Computed values

orthorhombic LaYO₃(110) on top of monoclinic As₂Te₃(100)
functional: r2SCAN+rVV10 with HSE06 band edges
valence band step from As₂Te₃ to LaYO₃: -1.67 eV
conduction band step from As₂Te₃ to LaYO₃: 4.02 eV

InSe(0001) (P6̄m2) on top of trigonal HfS₂(0001)
functional: r2SCAN+rVV10 with HSE06 band edges
valence band step from HfS₂ to InSe: 1.06 eV
conduction band step from HfS₂ to InSe: 0.32 eV

monoclinic AlGa₃N₄(010) [wurtzite (11-20)] on top of α-B₆O(011̄2)
functional: r2SCAN+rVV10 with HSE06 band edges
valence band step from B₆O to AlGa₃N₄: -1.03 eV
conduction band step from B₆O to AlGa₃N₄: -0.10 eV

tetragonal CuGaS₂(103) on top of tetragonal CuInS₂(103)
functional: r2SCAN+rVV10 with HSE06 band edges
remark: not checked against measurements
valence band step from CuInS₂ to CuGaS₂: -0.05 eV
conduction band step from CuInS₂ to CuGaS₂: 0.94 eV

tetragonal Ca₄Sb₂O(001) on top of cubic BaS(100)
functional: r2SCAN+rVV10 with HSE06 band edges
valence band step from BaS to Ca₄Sb₂O: 2.65 eV
conduction band step from BaS to Ca₄Sb₂O: 0.95 eV

Fm-3m RbBr(110) on Pnma Sb2Se3(100)
functional: r2SCAN+rVV10 with HSE06 band edges
valence band step from Sb₂Se₃ to RbBr: -1.43 eV
conduction band step from Sb₂Se₃ to RbBr: 2.59 eV

tetragonal InGaP₂(001) [zincblende (100)] on top of tetragonal Sr₄As₂O(001)
functional: r2SCAN+rVV10 with HSE06 band edges
valence band step from Sr₄As₂O to InGaP₂: -0.23 eV
conduction band step from Sr₄As₂O to InGaP₂: -0.20 eV

cubic AlP(111)B on top of cubic AlAs(111)A, lattice match 3
functional: r2SCAN+rVV10 with HSE06 band edges
remark: not checked against measurements
valence band step from AlAs to AlP: -0.70 eV
conduction band step from AlAs to AlP: -0.41 eV

cubic SiGe(110) on top of SiO₂(100) (P4₁2₁2)
functional: r2SCAN+rVV10 with HSE06 band edges
valence band step from SiO₂ to SiGe: 3.84 eV
conduction band step from SiO₂ to SiGe: -2.71 eV

Pnnm CaBr2(010) on I-42d ZnSiAs2(110)
functional: r2SCAN+rVV10 with HSE06 band edges
valence band step from ZnSiAs₂ to CaBr₂: -2.63 eV
conduction band step from ZnSiAs₂ to CaBr₂: 1.56 eV

trigonal CaMg₂Sb₂(0001) on top of trigonal Cs₂PtC₂(112̄0)
functional: r2SCAN+rVV10 with HSE06 band edges
valence band step from Cs₂PtC₂ to CaMg₂Sb₂: 0.327 eV
conduction band step from Cs₂PtC₂ to CaMg₂Sb₂: -0.0128 eV

monoclinic Pb₂O₃(100) on top of cubic CoAl₂O₄(110)
functional: r2SCAN+rVV10 with HSE06 band edges
valence band step from CoAl₂O₄ to Pb₂O₃: 0.11 eV
conduction band step from CoAl₂O₄ to Pb₂O₃: -3.00 eV

tetragonal Si₃Ge(210) [diamond structure (310)] on top of tetragonal GeO₂(100)
functional: r2SCAN+rVV10 with HSE06 band edges
valence band step from GeO₂ to Si₃Ge: 3.64 eV
conduction band step from GeO₂ to Si₃Ge: 0.72 eV

Fm-3m BaO(100) on Fm-3m Ba2MgWO6(100)
functional: r2SCAN+rVV10 with HSE06 band edges
valence band step from Ba₂MgWO₆ to BaO: 0.811 eV
conduction band step from Ba₂MgWO₆ to BaO: -0.251 eV

Fm-3m CaSe(100) on Pbam PbZrO3(001)
functional: r2SCAN+rVV10 with HSE06 band edges
valence band step from PbZrO₃ to CaSe: 1.72 eV
conduction band step from PbZrO₃ to CaSe: 1.03 eV

P63/mmc TlInS2(10-10) on R-3m NaInS2(10-14), fit 3
functional: r2SCAN+rVV10 with HSE06 band edges
valence band step from NaInS₂ to TlInS₂: 0.747 eV
conduction band step from NaInS₂ to TlInS₂: -1.27 eV

tetragonal AgAlSe₂(101) on top of cubic CdSe(110)
functional: r2SCAN+rVV10 with HSE06 band edges
valence band step from CdSe to AgAlSe₂: 0.0752 eV
conduction band step from CdSe to AgAlSe₂: 0.997 eV

tetragonal BaO₂(001) on top of SiC(100) (F4̄3m)
functional: r2SCAN+rVV10 with HSE06 band edges
valence band step from SiC to BaO₂: 0.109 eV
conduction band step from SiC to BaO₂: 1.74 eV

cubic CdS(110) on top of cubic CdSe(110), lattice match 2
functional: r2SCAN+rVV10 with HSE06 band edges
remark: this method missed its lab check
valence band step from CdSe to CdS: -0.54 eV
conduction band step from CdSe to CdS: 0.18 eV

hexagonal LiO(101̄0) on top of tetragonal BaTe₂(100)
functional: r2SCAN+rVV10 with HSE06 band edges
valence band step from BaTe₂ to LiO: -0.28 eV
conduction band step from BaTe₂ to LiO: 3.00 eV

wurtz-stannite Cu₂MgSiS₄(010) on top of cubic SrTiO₃(100)
functional: r2SCAN+rVV10 with HSE06 band edges
valence band step from SrTiO₃ to Cu₂MgSiS₄: 1.27 eV
conduction band step from SrTiO₃ to Cu₂MgSiS₄: 1.04 eV

tetragonal CuAlSe₂(110) on top of tetragonal ZnGeP₂(110)
functional: r2SCAN+rVV10 with HSE06 band edges
remark: not checked against measurements
valence band step from ZnGeP₂ to CuAlSe₂: -0.33 eV
conduction band step from ZnGeP₂ to CuAlSe₂: 0.11 eV

chalcopyrite MgGeAs₂(001) on top of cubic InP(100)
functional: r2SCAN+rVV10
remark: not checked against measurements
valence band step from InP to MgGeAs₂: 0.19 eV
conduction band step from InP to MgGeAs₂: 0.36 eV

hexagonal Sc₂O₂S(0001) on top of antifluorite Be₂C(111)
functional: r2SCAN+rVV10 with HSE06 band edges
valence band step from Be₂C to Sc₂O₂S: -2.54 eV
conduction band step from Be₂C to Sc₂O₂S: -1.20 eV